Computed values

compound  symmetry  system  theory  remark  result
SnSTe  #39  -  BEEF-vdW  doubtful: it includes the strain energy of another functional's geometry  energy of formation -0.16 eV/atom
VWGe$_4$  #12  -1.6% biaxial strain in the (100) plane  r2SCAN  -  computed band gap 0.00 eV
InGaZnO4  P2/m  vacancy of O next to a vacancy of O, an ordered alloy  PBE0  -  binding energy (positive if they attract) (v_O(0) + v_O(+2) → v_O–v_O(+2)) 0.88 eV; binding energy (positive if they attract) (v_O(0) + v_O(0) → v_O–v_O(0)) 0.15 eV
Cu$_2$SbBr$_6$  #12  -  r2SCAN+rVV10  -  states at Fermi level with spin-orbit coupling 0.45 per eV per atom
Zr$_2$Sn$_3$Se$_{10}$  #12  -  rVV10  -  computed band gap 0.26 eV
Au$_2$SnBi  #166  -  r2SCAN  -  electrons per atom (filled shells, Bi 6s) 1.9; band centre from the Fermi level (filled shells, Bi 6s) -11.00 eV; electrons per atom (filled shells, Bi 6p) 3.2; band centre from the Fermi level (filled shells, Bi 6p) -3.18 eV
TaRu3  P-6m2  -  PBEsol + SOC  -  plasma energy 6.0 eV; root mean square Fermi speed 0.48 ×10⁶ m/s; states of both spins at Fermi level 0.87 per eV per atom; electron phonon coupling lambda 0.68; transport electron phonon coupling 0.65; phonon energy below which half of the transport coupling lies 19 meV
SrFe$_2$O$_5$  #12  -  r2SCAN+U  -  volume 11.7 Å³/atom
I-43d Cu15Si4(100) on Fm-3m LaP(100)  -  -  r2SCAN+rVV10  -  shortest distance across 2.21 Å; interface dipole 1.20 eV
Zn$_3$Pt$_6$CoNi$_2$  #12  -  r2SCAN  -  volume 13.7 Å³/atom
Th$_2$Cd$_3$Sn$_3$  #47  -  r2SCAN  -  interband ε2 (0.5 eV) 100; interband ε2 (0.75 eV) 52; interband ε2 (1 eV) 39; interband ε2 (1.25 eV) 29; interband ε2 (1.5 eV) 22; interband ε2 (2 eV) 17
Ga$_2$Se$_2$S  #9  conduction-band electrons  HSE06 + SOC  -  highest power factor over relaxation time (300 K) 1.9 ×10¹⁰ W/(m K² s); highest power factor over relaxation time (600 K) 5.5 ×10¹⁰ W/(m K² s); highest power factor over relaxation time (900 K) 17 ×10¹⁰ W/(m K² s)
WMnRuAl  #216  -  r2SCAN  -  colour CIELAB (L*) 83; colour CIELAB (a*) -2; colour CIELAB (b*) -1; colour CIELAB (C*) 2
La$_2$Mg$_4$CoIr  #38  -  r2SCAN  -  mean Bader basin volume (La) 26.6 Å³; mean Bader basin volume (Mg) 12.2 Å³; mean Bader basin volume (Co) 38.6 Å³; mean Bader basin volume (Ir) 44.0 Å³
SrAu$_4$Ga$_8$Si  #99  -  r2SCAN  -  plasma frequency 5.09 eV; rms Fermi velocity 7.69 ×10⁵ m/s; resistivity times mean free path 15.7 ×10⁻¹⁶ Ω m²; lowest plasma frequency 3.00 eV; highest plasma frequency 5.86 eV; resistivity times mean free path along best axis 12.2 ×10⁻¹⁶ Ω m²
Hf3TiFe4  P4/mmm  -  PBEsol  -  volume 14.2 Å³/atom